Computed values

r2SCAN+U+rVV10 predicts that Tl3CrCl5 [Cmcm, #63] has a largest atom-resolved magnetic moment of 3.49 Bohr magnetons, a J_s of 0.00 T and an energy by which FM order is favored over the best competing order of -8 meV per magnetic atom. GGA-PBE predicts that GdNiBi [F-43m] has a largest atom-resolved magnetic moment of 6.95 Bohr magnetons, a J_s of 0.00 T and an energy by which FM order is favored over the best competing order of -4 meV per magnetic atom.